1. Fe2Co4GaSi in R-3m: DFT (r2SCAN) absorption of a small sphere in water (400 to 700 nm) 13 μm²/μm³, absorption of a small sphere in water (700 to 1350 nm) 7.4 μm²/μm³
2. V4Nb2C3P3 in C2/c: DFT (r2SCAN) absorption of a small sphere in water (400 to 700 nm) 12 μm²/μm³, absorption of a small sphere in water (700 to 1350 nm) 5.0 μm²/μm³
3. In2Ag4MgBa in R-3m: DFT (r2SCAN) absorption of a small sphere in water (400 to 700 nm) 22 μm²/μm³, absorption of a small sphere in water (700 to 1350 nm) 3.4 μm²/μm³
4. Ba2N in P-3m1: r²SCAN+rVV10 absorption of a small sphere in water (400 to 700 nm) 12 μm²/μm³, absorption of a small sphere in water (700 to 1350 nm) 8.6 μm²/μm³
5. YCuAg in P21/c: DFT (r2SCAN) absorption of a small sphere in water (400 to 700 nm) 27 μm²/μm³, absorption of a small sphere in water (700 to 1350 nm) 4.7 μm²/μm³
6. Pt3Ru3Nb2 in Pmmm: DFT (r2SCAN) absorption of a small sphere in water (400 to 700 nm) 6.5 μm²/μm³, absorption of a small sphere in water (700 to 1350 nm) 2.7 μm²/μm³
7. Al3AuNi2Zr3 in P-62m: DFT (r2SCAN) absorption of a small sphere in water (400 to 700 nm) 13 μm²/μm³, absorption of a small sphere in water (700 to 1350 nm) 4.3 μm²/μm³
8. Al4PtNiY2 in Amm2: DFT (r2SCAN) absorption of a small sphere in water (400 to 700 nm) 17 μm²/μm³, absorption of a small sphere in water (700 to 1350 nm) 5.0 μm²/μm³
9. Pd4SrSbP2 in P4/mmm: DFT (r2SCAN) absorption of a small sphere in water (400 to 700 nm) 24 μm²/μm³, absorption of a small sphere in water (700 to 1350 nm) 8.9 μm²/μm³
10. PtRh2Sc in P4/mmm: DFT (r2SCAN) absorption of a small sphere in water (400 to 700 nm) 13 μm²/μm³, absorption of a small sphere in water (700 to 1350 nm) 3.0 μm²/μm³
11. Bi3GaAu in Ima2: r²SCAN+rVV10 absorption of a small sphere in water (400 to 700 nm) 11 μm²/μm³, absorption of a small sphere in water (700 to 1350 nm) 2.1 μm²/μm³
12. Ag3CuLa2 in Fmmm: DFT (r2SCAN) absorption of a small sphere in water (400 to 700 nm) 33 μm²/μm³, absorption of a small sphere in water (700 to 1350 nm) 3.3 μm²/μm³
13. Ga3Pd2RuSc3 in P-62m: DFT (r2SCAN) absorption of a small sphere in water (400 to 700 nm) 12 μm²/μm³, absorption of a small sphere in water (700 to 1350 nm) 6.7 μm²/μm³
14. GaZnNb4 in P4/mcc: DFT (r2SCAN) absorption of a small sphere in water (400 to 700 nm) 13 μm²/μm³, absorption of a small sphere in water (700 to 1350 nm) 4.0 μm²/μm³
15. GeBSe4 in I41/a: r²SCAN+rVV10 absorption of a small sphere in water (400 to 700 nm) 5.5 μm²/μm³, absorption of a small sphere in water (700 to 1350 nm) 15 μm²/μm³
16. SnIn4LaS8 in R3m: r²SCAN+rVV10 absorption of a small sphere in water (400 to 700 nm) 6.3 μm²/μm³, absorption of a small sphere in water (700 to 1350 nm) 2.8 μm²/μm³